Crystal & Symmetry & Functional & DOS near EF (about ±0.2 eV) [states/eV per atom] \\
\hline
trigonal Ba2Ca7 & P-31m & OFR2 & 1.335 \\
PbZnBiH & P3m1 & optPBE-vdW & 0.119 \\